DFT results

Hg₄SeTe₃ (space group P3m1, No. 156) by Stillinger-Weber (force field) => lowest optical phonon at the zone centre (negative if imaginary) 26.50 cm⁻¹
Ag₄NiAu (space group P4/mmm, No. 123) by HSE06 => lowest optical phonon at the zone centre (negative if imaginary) 51.57 cm⁻¹
Ti₂Ag (space group I4/mmm, No. 139), -0.5% [001] uniaxial strain by SevenNet-l3i5 (machine-learned potential) => lowest optical phonon at the zone centre (negative if imaginary) 106.9 cm⁻¹
Hf₂Sn (space group Cmmm, No. 65), biaxially strained by -1% in the (100) plane by PBEsol => lowest optical phonon at the zone centre (negative if imaginary) 84.37 cm⁻¹